Simulation summary

formula, symmetry, functional, result
InAl2GaPAs3, Pm, r2SCAN, volume of the conventional unit cell (8 atoms) 187.5 Å³; volume per atom 23.44 Å³
cubic Gd-Pd-Al compound Gd3Pd6Al2, "Im-3m, #229", r2SCAN, unit cell volume (Z = 4) 848.8 Å³
monoclinic La6AgAuO12 (lanthanum silver gold oxide), "C2/m, #12", SevenNet-0 (machine-learned potential), cell volume V (Z = 2) 633.6 Å³
Y2CuPd, Fm-3m, vdW-DF3-opt2, cell volume (Z = 4) 331.5 Å³